r2SCAN+rVV10 gives GaInMgSe4 [I-4, no. 82] (remark: without LO-TO splitting) a top zone-centre optical mode of 295 cm^-1.
r2SCAN+rVV10 shifted to the HSE06 gap predicts that SnU3Rb4S12 [Im-3m, no. 229] has a direct contribution to the absorption coefficient at 589 nm of 46 per μm and an ideal solar cell efficiency for a 0.5 μm thick absorber with direct absorption only of 31.2 %.
r2SCAN+rVV10 predicts that P-3m1 SrMg2Bi2(10-11) with a F-43m GaN(110) overlayer has an ideal work of separation of 1.37 J m-2, a shortest distance across the interface of 2.04 Å and an interfacial dipole energy of 1.07 eV.
r2SCAN + SOC gives SnZrSr2O6 [P21/c, no. 14] a valence-band spin splitting of 0.00 meV, an α (VB spin splitting) of 0.00 eV Å, a conduction-band spin splitting Δ_c of 0.00 meV and a coefficient α of the linear-in-k spin splitting in the conduction band of 0.00 eV Å.